Simulation summary

Calculations on tetragonal MoSi in P4/nmm, tetragonal with r2SCAN yield an energy above hull of 57 meV/atom, a cohesive energy of 5.52 eV/atom, a states at Fermi level of 0.30 per eV per atom, an unenhanced Sommerfeld coefficient of 1.42 mJ/(mol K²) and a density of 7.40 g/cm³.
With r2SCAN, we obtain for Ba3Pd2 in R-3 an energy above hull of 6 meV/atom, a cohesive energy of 3.36 eV/atom, a states at Fermi level of 0.58 per eV per atom, an unenhanced Sommerfeld coefficient of 6.80 mJ/(mol K²) and a density of 5.81 g/cm³.
With r2SCAN, we obtain for orthorhombic Rh2CoCa2 in Immm, orthorhombic an energy above hull of 42 meV/atom, a cohesive energy of 4.23 eV/atom, a states at Fermi level of 0.48 per eV per atom, an unenhanced Sommerfeld coefficient of 5.70 mJ/(mol K²) and a density of 5.81 g/cm³.
Calculations on tetragonal ZnPtPd6 in P4/mmm, tetragonal with r2SCAN yield an energy above hull of 22 meV/atom, a cohesive energy of 4.15 eV/atom, a states at Fermi level of 1.32 per eV per atom, an unenhanced Sommerfeld coefficient of 24.80 mJ/(mol K²), a density of 12.63 g/cm³ and a formation energy with spin-orbit coupling of -0.181 eV/atom.
Calculations on the Pt5Al3 phase with r2SCAN yield a volume change on forming from the elements of -6.42 %, a heat of formation of -741.20 kJ/mol and an energy above competing phases of -2.48 kJ/mol.
Calculations on Fe2MnSi in Fm-3m with r2SCAN yield a vibrational entropy (50 K) of 2.0 J/(mol K), a vibrational entropy (100 K) of 15.2 J/(mol K), a vibrational entropy (200 K) of 53.6 J/(mol K), a vibrational entropy (298 K) of 86.0 J/(mol K), a vibrational entropy (600 K) of 150.4 J/(mol K) and a vibrational entropy (1000 K) of 200.0 J/(mol K).
Calculations on alpha-Ti2O3 (-1.5% [1-100] uniaxial strain) with PBEsol+DMFT yield an electronic heat capacity coefficient γ of 8.615 mJ/(mol K²).
With r2SCAN, we obtain for orthorhombic Pd7Sc4Si2 in Pbam, orthorhombic an energy above hull of 9 meV/atom, a cohesive energy of 5.11 eV/atom, a states at Fermi level of 0.44 per eV per atom, an unenhanced Sommerfeld coefficient of 13.4 mJ/(mol K²) and a density of 7.70 g/cm³.